We ran HSE06+D3 on monoclinic (ICl3O)(Cl2) (Cm) and found that its unit cell volume is 405.3 Å³ and its number of formula units Z is 2.
We ran PET-OMAD-S (machine-learned potential) on tetragonal LuLiSn2 (P4/nmm) and found that its unit cell volume is 177.8 Å³ and its number of atoms in the cell is 8.